Computed values

- Be2SeS in I-42d, F_S: r²SCAN with HSE06 band edges unpaired-spin count for q = +1 0.00, unpaired-spin count for q = 0 1, unpaired-spin count for q = -1 0.00
- In2O(PO4) in P-1, H_i: r²SCAN with HSE06 band edges (remark: further charges may be stable) unpaired-spin count for q = +1 0.00, unpaired-spin count for q = 0 1
- BiSc(BO3)2 in R-3, Ni on Sc's site: r²SCAN with HSE06 band edges unpaired-spin count for q = +1 0.00, unpaired-spin count for q = 0 1, unpaired-spin count for q = -1 2, unpaired-spin count for q = -3 0.00
- Bi10O12(SeO4)3 in C2, Pb on Bi's site, site 4c at 0.24 0.5 0.82: r²SCAN with HSE06 band edges (remark: further charges may be stable) unpaired-spin count for q = +2 1, unpaired-spin count for q = -1 0.00
- Ca2TiSnSi2O10 in P-1, Al_Sn: r²SCAN with HSE06 band edges unpaired-spin count for q = +1 0.00, unpaired-spin count for q = 0 1, unpaired-spin count for q = -1 0.00
- Ca2ZnN2 in I4/mmm, Ca_Zn: r²SCAN with HSE06 band edges unpaired-spin count for q = +1 1, unpaired-spin count for q = 0 0.00
- MgHgSn2P4 in I-4, Va_Hg: r²SCAN+rVV10 with HSE06 band edges (remark: further charges may be stable) unpaired-spin count for q = +2 0.00, unpaired-spin count for q = +1 1, unpaired-spin count for q = -2 0.00
- double perovskite Ba2ScTaO6, Mg_Sc: r²SCAN with HSE06 band edges unpaired-spin count for q = +2 1, unpaired-spin count for q = +1 0.00, unpaired-spin count for q = 0 1, unpaired-spin count for q = -1 0.00
- BaPdS2 in Cmcm, P_S: r²SCAN+rVV10 with HSE06 band edges unpaired-spin count for q = +1 0.00, unpaired-spin count for q = 0 1, unpaired-spin count for q = -1 0.00
- B1 yttrium nitride, Va_N: r²SCAN with HSE06 band edges (remark: further charges may be stable; Its formation energy is below zero at every Fermi level, so either the crystal takes up this defect in bulk, or a competing phase that would limit it isn't listed) unpaired-spin count for q = +2 1
- MgHgCd2S4 in I-42m, Ni on Mg's site: r²SCAN+rVV10 with HSE06 band edges unpaired-spin count for q = +1 3, unpaired-spin count for q = 0 2, unpaired-spin count for q = -1 1
- CuInW2O8 in C2/c, Va_W: r²SCAN with HSE06 band edges (remark: further charges may be stable) unpaired-spin count for q = -4 2, unpaired-spin count for q = -5 1, unpaired-spin count for q = -6 0.00
- Mo3Se4S2 in P3m1, Va_S, 1b site (1/3, 2/3, 0.27): r²SCAN+rVV10 with HSE06 band edges unpaired-spin count for q = 0 0.00, unpaired-spin count for q = -1 1
- double perovskite strontium magnesium molybdate in I4/m, Sr_Mg: r²SCAN with HSE06 band edges (remark: further charges may be stable) unpaired-spin count for q = +1 1, unpaired-spin count for q = 0 0.00
- HfZrO4 in P-4m2, Zr vacancy: r²SCAN with HSE06 band edges unpaired-spin count for q = +4 0.00, unpaired-spin count for q = +3 1, unpaired-spin count for q = +2 0.00, unpaired-spin count for q = +1 1, unpaired-spin count for q = -1 1
- Ca2ZrTiSi2O10 in P-1, Va_O, crystallographic site 2i, (x, y, z) = (0.27, 0.39, 0.11): r²SCAN with HSE06 band edges (remark: further charges may be stable) unpaired-spin count for q = +2 0.00, unpaired-spin count for q = +1 1, unpaired-spin count for q = 0 0.00